At the PBEsol level, ordered Zr0.5Ti0.5O2 in C2/m, no. 12 shows a volume of the unit cell of 304.8 Å³, a number of atoms in the cell of 24 and a volume per atom of 12.70 Å³.
At the r2SCAN+rVV10 level, Y2(CO3)2(C2O4)·2H2O in Cmcm, no. 63 shows a cell volume V (88 atoms) of 1101 Å³.
According to PBE, N3Sc2Y in Immm, no. 71 has a volume of the unit cell (12 atoms) of 151.6 Å³ and a volume per atom of 12.63 Å³.
According to r2SCAN0+SOC, Cd4S2SeTe in R3m, no. 160 has a unit cell volume (hexagonal axes) of 676.5 Å³ and a number of formula units Z of 3.
According to PBEsol, ClFTi in P63/mmc, no. 194 has a unit cell volume of 115.1 Å³, a number of atoms in the cell of 6 and a volume per atom of 19.19 Å³.
At the LDA level, Ir2ScZr in Fm-3m, no. 225 shows a unit cell volume (Z = 4) of 263.9 Å³.
According to r2SCAN+rVV10, Ag2SSe in R-3m, no. 166 has a cell volume V (hexagonal axes) of 227.8 Å³ and a number of formula units Z of 3.
At the r2SCAN+rVV10 level, ordered Ga2Ge0.5Si0.5Te2 in P3m1, no. 156 shows a unit cell volume of 283.8 Å³ and a number of atoms in the cell of 10.
At the PBEsol level, Bi2MgSr2 in Cmc21, no. 36 shows a unit cell volume (Z = 4) of 692.3 Å³ and a volume per atom of 34.62 Å³.
At the PBEsol level, SnSiO4 in I41/amd shows a unit cell volume (24 atoms) of 256.5 Å³.
According to r2SCAN, Co2Ga3Tm in Cmcm, no. 63 has a unit cell volume (Z = 4) of 366.2 Å³ and a volume per atom of 15.26 Å³.
At the r2SCAN level, cubic perovskite SrNbO3 in Pm-3m shows a unit-cell volume of 65.84 Å³ and a number of atoms in the cell of 5.
According to PET-OMat-S+D3(BJ) (machine-learned potential), ordered W0.5Mo0.5Se2 in Cm, no. 8 has a unit cell volume of 238.1 Å³, a number of atoms in the cell of 12 and a volume per atom of 19.84 Å³.
According to PBEsol, In4LiMgSr6 in C2/m, no. 12 has a volume of the unit cell of 788.1 Å³ and a number of formula units Z of 2.
At the r2SCAN+rVV10 level, C5GePb2Si4 in P3m1, no. 156 shows a cell volume of 172.6 Å³ and a number of formula units Z of 1.
At the r2SCAN+U+rVV10 level, CoO6SnY2 in P31m, no. 157 shows a unit cell volume (Z = 3) of 401.1 Å³.